At the r²SCAN with spin-orbit coupling level, tetragonal ordered Mg0.25Cd0.25Zn0.5Te (I-42m, No. 121) shows a linear coefficient of the conduction edge's spin splitting in r2SCAN of 0.04 eV Å, a share of Rashba's pattern in the conduction edge's spins in r2SCAN of 0.00 % and a valley splitting of the valence edge in r2SCAN of 0.000 meV.